Compound	Space group	Case	observed	Functional	Calculated bandgap [eV]
wurtzite BAs	P6₃mc	-	BAs (zincblende, F-43m): band gap = 1.82 eV	WC	1.02
1T-Nb2CS2	P-3m1	+2.25% shear strain between [1-100] and [0001]	unstrained Nb2CS2 (MXene): band gap = 0 eV (a metal, no gap)	rev-vdW-DF2	0.00
SrSc₂TiO₆	P3̄m1	at the lattice parameters of SrSc₂HfO₆	-	DD-r2SCANH	3.71
Fe₂Ni₉Sn	P4/mmm	-	-	HSE06	0.00